* Hf₃Sc [Cmcm], spin-orbit: if heavy: the Boltzmann equation for a metal (on r²SCAN's electron-phonon coupling, with PBEsol's spin-orbit correction) phonon-limited resistivity at 300 K 41.22 μΩ cm, phonon-limited resistivity at 300 K along the best direction in r2SCAN, with any correction for spin-orbit coupling 36.96 μΩ cm, ratio of the highest to the lowest resistivity by direction in r2SCAN, with any correction for spin-orbit coupling 1.19, mean free path of electrons at 300 K in r2SCAN, with any correction for spin-orbit coupling 4.7 nm, Drude lifetime of the electrons at 300 K in r2SCAN, with any correction for spin-orbit coupling 11.4 fs, resistivity at 300 K of a square wire 8 nm wide in r2SCAN, with any correction for spin-orbit coupling 53.4 μΩ cm
* AsMo [P6̄m2], spin-orbit: if heavy: phonons alone in r²SCAN, at 300 K phonon-limited resistivity at 300 K 14.51 μΩ cm, mean free path of electrons at 300 K in r2SCAN, with any correction for spin-orbit coupling 9.3 nm